DFT results

| crystal | theory | remark | valence offset (film less substrate) [eV] | conduction offset (film less substrate) [eV] |
|---|---|---|---|---|
| cubic Ge(110)/orthorhombic Ca2SnO4(101) heterojunction | r²SCAN+rVV10 with HSE06 band edges | - | 3.38 | -0.426 |
| tetragonal ZnSiAs2(110)/cubic BeTe(110) heterojunction | r²SCAN+rVV10 with dielectric-dependent hybrid r²SCAN band edges | not checked against measurements | 0.28 | -0.67 |
| tetragonal CdSnP2(110)/tetragonal ZnSnP2(110) heterojunction | r²SCAN+rVV10 with dielectric-dependent hybrid r²SCAN band edges | not checked against measurements | 0.00 | -0.49 |
| cubic Li2O(111)/SnSe(100) (Pnma) heterojunction | r²SCAN+rVV10 with HSE06 band edges | - | -0.440 | 5.24 |